Calculated properties

Formula & Symmetry & Method & Result \\
\hline
Hf1 Ni1 Si4 V2 & Pm & PBEsol & unit cell volume 108.5 Å³; number of atoms in the cell 8 \\
ordered Zr$_{0.5}$Ti$_{0.5}$GeSi & C2 & PET-OMat-S (machine-learned potential) & volume of the conventional unit cell (12 atoms) 197.5 Å³ \\
Ru & Fm$\bar{3}$m & PBEsol & unit-cell volume (4 atoms) 53.50 Å³; volume per atom 13.38 Å³ \\
Bi1 Cl1 Pb1 Zn1 & P$\bar{6}$m2 & LDA & unit cell volume (8 atoms) 207.9 Å³ \\
Bi1 La1 O2 Se1 & P4/mmm & r²SCAN & volume of the conventional unit cell (Z = 2) 196.9 Å³ \\
Ni5 Sb1 Sn1 & P4/mmm & HSE06 & conventional cell volume (7 atoms) 96.43 Å³; volume per atom 13.78 Å³ \\
Al3 As5 Ga1 In1 & Imm2 & PBEsol & volume of the conventional unit cell 475.8 Å³; number of formula units Z 2; volume per atom 23.79 Å³ \\
As3 Ga5 In1 P3 & Pm & GFN1-xTB (tight binding) & unit cell volume (Z = 1) 281.3 Å³ \\
Al1 Mn3 & I4/mmm & optB86b-vdW & conventional cell volume 96.78 Å³; number of atoms in the cell 8; volume per atom 12.10 Å³ \\
Cd2 S2 Se1 Zn1 & I4mm & r²SCAN & volume of the unit cell 241.1 Å³; number of formula units Z 2 \\
Sr3MoO6 & C2/m & PET-MAD-S 1.6 (machine-learned potential) & cell volume (Z = 2) 295.8 Å³ \\
Cs1 Fe3 O6 & P312 & r²SCAN+U & conventional cell volume 160.7 Å³; number of atoms in the cell 10; volume per atom 16.07 Å³ \\
C1 Cr2 N1 Nb2 & P4mm & LDA & cell volume V (Z = 1) 65.34 Å³ \\
Ba1 Cd1 La2 O5 & Immm & OFR2 & volume of the unit cell 301.2 Å³; number of formula units Z 2 \\
Al2 As5 Ga4 N1 & Pm & PET-OMat-S (machine-learned potential) & conventional cell volume 252.3 Å³; number of atoms in the cell 12 \\
C1 Ge1 & P3m1 & r²SCAN+D3(BJ) & unit cell volume 330.3 Å³; number of formula units Z 14 \\
Rh1 Zr1 & Cmcm & HSE06 & cell volume V 286.2 Å³; number of formula units Z 8; volume per atom 17.89 Å³ \\
C1 O1 Ti2 & R$\bar{3}$m & r²SCAN+rVV10 & volume of the conventional unit cell (hexagonal axes, 24 atoms) 239.5 Å³ \\
HgPtTe2Cl2 & P3121 & r²SCAN+rVV10 & volume of the unit cell 488.7 Å³; number of atoms in the cell 18 \\
O8 Si1 Sn6 & F$\bar{4}$3m & r²SCAN+rVV10 & volume of the conventional unit cell (Z = 4) 1090 Å³ \\
Cr1 Mo1 N4 Y1 & Pc & r²SCAN & volume of the conventional unit cell (56 atoms) 622.2 Å³ \\
Ca1 Mn2 O6 Y1 & Pmc2$_1$ & r²SCAN+U & unit cell volume (Z = 2) 216.4 Å³ \\
L12 ZrIr3 & Pm-3m & PBE & conventional cell volume 62.94 Å³; number of formula units Z 1 \\
Na1 O5 Pa1 Ti1 & C2/c & r²SCAN & unit cell volume (32 atoms) 526.1 Å³; volume per atom 16.44 Å³ \\